According to r2SCAN+rVV10, TiAl (101) on an O-ended PtCoO2 (0001) substrate (remark: this method failed its lab check) has a work of separation W_sep of 4.41 J/m^2, a work of adhesion (capped at twice the metal surface energy) of 4.09 J/m^2 and a θ_c of 0 deg.
At the HLE17 level, the (001) surface of AgGaOS (P2_1/c) (film 14.6 angstroms in thickness) shows a conduction band minimum below the vacuum level of 5.64 eV.
At the PET-MAD-S 1.6 (machine-learned potential) level, Cs2KIn2I5 (C2/m) shows a mean atomic volume of 48.5 Å³ per atom.
According to r2SCAN+rVV10, hexagonal NiAs (10-11) grown on rhombohedral TlErS2 (0001) has a shortest distance across the interface of 2.54 Å and a potential step due to the interface dipole of 0.72 eV.